{"formula": "Ti5Si3", "sg": "P63/mcm, #193", "xc": "DFT-PBEsol", "ΔEf [eV atom⁻¹]": -0.83, "observed": "formation enthalpy = -0.7502 eV/atom (298 K)"}
{"formula": "Pb(OH)Cl", "sg": "C2/m", "xc": "r²SCAN+rVV10", "ΔEf [eV atom⁻¹]": -1.33, "observed": "Pb(OH)Cl (laurionite, Pnma): formation enthalpy = -110.1 kcal/mol"}
{"formula": "Li2In2SiSe6", "sg": "Cc, #9", "xc": "MS2", "ΔEf [eV atom⁻¹]": -0.78}
{"formula": "Ba2Ag3Ga", "sg": "Imm2, #44", "xc": "DFT-r2SCAN", "ΔEf [eV atom⁻¹]": -0.31}
{"formula": "Y6CrGe", "sg": "C2/m, #12", "xc": "DFT-r2SCAN", "ΔEf [eV atom⁻¹]": -0.22}
{"formula": "TbFe4Al9Si6", "sg": "P42/nmc, #137", "xc": "DFT-r2SCAN", "ΔEf [eV atom⁻¹]": -0.29}
{"formula": "La2O2Te", "sg": "I4/mmm, #139", "xc": "B3LYP", "ΔEf [eV atom⁻¹]": -3.31}
{"formula": "Rb2Li2SnO4", "sg": "C2/m", "xc": "SevenNet-l3i5+D3(BJ) (machine-learned potential)", "ΔEf [eV atom⁻¹]": -1.78}
{"formula": "Ca5Cd4Sn", "sg": "P4/mmm, #123", "xc": "r²SCAN+SOC", "remark": "doubtful: it includes the strain energy of another functional's geometry", "ΔEf [eV atom⁻¹]": -0.44}
{"formula": "CaMg2Ir", "sg": "Cmcm, #63", "xc": "DFT-PBEsol", "ΔEf [eV atom⁻¹]": -0.31}
{"formula": "LaIr2O6", "sg": "P-31m, #162", "xc": "DFT-r2SCAN", "ΔEf [eV atom⁻¹]": -1.66}
{"formula": "Rb3K2CuAsP", "sg": "R-3m, #166", "case": "R-3m order with 100% unlike pairs", "xc": "r²SCAN+D4+SOC", "remark": "doubtful: it includes the strain energy of another functional's geometry", "ΔEf [eV atom⁻¹]": -0.38}
{"formula": "YScBrCl2", "sg": "C2/m, #12", "xc": "r²SCAN+rVV10", "ΔEf [eV atom⁻¹]": -1.99}
{"formula": "La4CuP4O", "sg": "C2/m", "xc": "r²SCAN+rVV10", "ΔEf [eV atom⁻¹]": -1.84}
{"formula": "LuAu2", "sg": "I4/mmm, #139", "xc": "r²SCAN, corrected for spin-orbit coupling", "ΔEf [eV atom⁻¹]": -0.93}
{"formula": "Cu4CdZnSn2S8", "sg": "P-42m, #111", "xc": "r²SCAN+rVV10", "ΔEf [eV atom⁻¹]": -0.54}